DFT results

formula  symmetry  theory  result
L21 Rh<sub>2</sub>MnSn  -  r2SCAN+D3  unit-cell volume (Z = 4) 241.1 Å³
Hf1 Nb2 O8 Zr1  C222  DFT-r2SCAN  cell volume V 327.3 Å³; number of formula units Z 2; volume per atom 13.64 Å³
Li4PoTe  P4/mmm  DFT-PBEsol  cell volume V (6 atoms) 140.0 Å³
Ge1 Mg1 N2  I-42d  r2SCAN+rVV10  cell volume V (Z = 4) 186.6 Å³